## Au4Mn (space group C2/m)
r2SCAN results
convex hull distance ΔE_hull: 43 meV per atom
E_coh: 3.54 eV atom⁻¹
total DOS at the Fermi energy: 0.33 per eV per atom
unrenormalised electronic heat capacity coefficient: 3.85 mJ/(mol K²)
ρ: 16.17 g cm⁻³
formation enthalpy with spin-orbit coupling: -0.162 eV atom⁻¹
experimental value: Au4Mn (ordered tetragonal, I4/m): density 16.7 g/cm³

## RhRu3Ca2Si4 (space group P-4m2)
r2SCAN results
convex hull distance ΔE_hull: 3 meV per atom
E_coh: 5.57 eV atom⁻¹
total DOS at the Fermi energy: 0.45 per eV per atom
unrenormalised electronic heat capacity coefficient: 10.6 mJ/(mol K²)
ρ: 5.92 g cm⁻³

## AlFeVC (space group P-3m1)
r2SCAN results
convex hull distance ΔE_hull: 166 meV per atom
E_coh: 5.40 eV atom⁻¹
total DOS at the Fermi energy: 0.51 per eV per atom
unrenormalised electronic heat capacity coefficient: 4.84 mJ/(mol K²)
ρ: 5.40 g cm⁻³

## IrFe2W (space group I-4m2)
r2SCAN results
convex hull distance ΔE_hull: 152 meV per atom
E_coh: 6.12 eV atom⁻¹
total DOS at the Fermi energy: 0.72 per eV per atom
unrenormalised electronic heat capacity coefficient: 6.76 mJ/(mol K²)
ρ: 15.17 g cm⁻³
formation enthalpy with spin-orbit coupling: -0.010 eV atom⁻¹